First-principles data

When Hf substituting for Sn in Cu2ZnSnS4 (I-42m) (1 in 4) is calculated with MACE-MPA-0 (machine-learned potential), the substitution energy is -2.7 eV.